First-principles data

Compound & Space group & Functional & Result \\
\hline
tetragonal Mg$_{5}$S$_{4}$Te & I-4m2 & SG4 & unit-cell volume 485.4 Å³; number of formula units Z 2 \\
orthorhombic NiP$_{2}$ & Pnnm & PET-OMAD-S (machine-learned potential) & unit-cell volume 80.94 Å³; number of atoms in the cell 6 \\
A15 V$_{3}$Sn & Pm-3n & DFT-r2SCAN & volume of the conventional unit cell (8 atoms) 120.2 Å³; volume per atom 15.02 Å³ \\
tetragonal AgCd$_{2}$GaTe$_{4}$ & I-42m & PET-OMAD-S (machine-learned potential) & volume of the unit cell (16 atoms) 513.4 Å³ \\
hexagonal Ca$_{6}$Cu$_{5}$AgBiP$_{5}$ & P-62m & DFT-r2SCAN & unit cell volume 357.8 Å³; number of atoms in the cell 18; volume per atom 19.88 Å³ \\
monoclinic K$_{4}$Pd$_{2}$S$_{3}$O$_{3}$ & Cm & DFT-r2SCAN & unit cell volume (24 atoms) 464.8 Å³; volume per atom 19.37 Å³ \\
C14 TaMn$_{2}$ & - & BLYP & volume of the conventional unit cell 164.2 Å³; number of atoms in the cell 12; volume per atom 13.68 Å³ \\
monoclinic Tl$_{2}$SrZrSe$_{4}$ & P2/m & r2SCAN+rVV10 & unit cell volume 228.9 Å³; number of atoms in the cell 8 \\
rhombohedral InGa$_{4}$N$_{5}$ & R3m & DFT-PBEsol & conventional cell volume (hexagonal axes) 370.3 Å³; number of formula units Z 3 \\
rhombohedral Al$_{3}$MoO$_{6}$ & R32 & r2SCAN+U & cell volume V (hexagonal axes, 120 atoms) 1116 Å³ \\
zinc-blende SnGe & - & PW91 & cell volume 238.3 Å³; number of formula units Z 4; volume per atom 29.78 Å³ \\
monoclinic Ag$_{2}$TlInI$_{4}$ & P2/m & DFT-r2SCAN & unit-cell volume (8 atoms) 279.5 Å³; volume per atom 34.94 Å³ \\
orthorhombic LaYSe$_{3}$ & Fdd2 & PET-OMAD-S (machine-learned potential) & unit cell volume 2488 Å³; number of formula units Z 16 \\
tetragonal CaMn$_{2}$GeN$_{4}$ & I-42m & DFT-r2SCAN & unit-cell volume 184.6 Å³; number of formula units Z 2 \\
layered perovskite Ca$_{3}$Ti$_{2}$O$_{7}$ & - & HSEsol & volume of the unit cell (Z = 4) 554.9 Å³ \\
tetragonal YNi$_{4}$Zn$_{8}$ & I4/mmm & DFT-PBE & unit cell volume 369.7 Å³; number of atoms in the cell 26 \\
tetragonal HfGaAl$_{2}$ & P4/mmm & SG4 & volume of the conventional unit cell 66.21 Å³; number of atoms in the cell 4 \\
trigonal CuPd$_{2}$In$_{3}$ & P-3m1 & DFT-PBEsol & volume of the conventional unit cell (Z = 1) 101.4 Å³ \\
tetragonal Ag$_{2}$CdGeS$_{4}$ & I-4 & PET-MAD-S 1.6 (machine-learned potential) & cell volume 368.8 Å³; number of atoms in the cell 16 \\
tetragonal Na$_{2}$Ti$_{2}$As$_{2}$H & I4/mmm & r2SCAN+rVV10 & conventional cell volume (14 atoms) 242.8 Å³ \\
Hf3N2 & R3m & DFT-r2SCAN & volume of the unit cell (hexagonal axes, 15 atoms) 208.5 Å³; volume per atom 13.90 Å³ \\
tetragonal PdNiGa & P4/nmm & PET-OMat-S (machine-learned potential) & volume of the unit cell 82.91 Å³; number of formula units Z 2 \\
cubic MgCa$_{3}$O$_{4}$ & P-43m & DFT-r2SCAN & volume of the unit cell (Z = 1) 128.6 Å³ \\
monoclinic CdPTe$_{3}$ & C2/m & PBE+D3(BJ) & cell volume V 598.3 Å³; number of formula units Z 4 \\